## CsCN3H4 in Pnma
r2SCAN meta-GGA results
unit cell volume: 406.1 Å³
number of atoms in the cell: 36

## gallium arsenide
r2SCAN meta-GGA results
cell volume (Z = 4): 183.2 Å³

## gallium aluminum phosphide (Ga$_{7}$AlP$_{8}$) in P3m1, trigonal
DFT (PBE) results
unit cell volume: 335.5 Å³
number of atoms in the cell: 16

## cesium potassium thorium sulfide (Cs$_{3}$KTh$_{2}$S$_{6}$) in C2/m, monoclinic
r2SCAN+rVV10 results
volume of the unit cell (24 atoms): 780.0 Å³
volume per atom: 32.50 Å³

## TiB in Pnma
r2SCAN+rVV10 results
unit cell volume (Z = 4): 84.40 Å³

## strontium tin hydride (Sr$_{3}$SnH$_{2}$) in Cmcm, orthorhombic
r2SCAN meta-GGA results
unit cell volume: 650.4 Å³
number of atoms in the cell: 24
volume per atom: 27.10 Å³

## CaN6 in P21/m
HSE06 hybrid DFT results
cell volume (Z = 2): 191.8 Å³

## MnAg6Pt2 in Immm
PET-OMat-S (machine-learned potential) results
unit cell volume (18 atoms): 303.4 Å³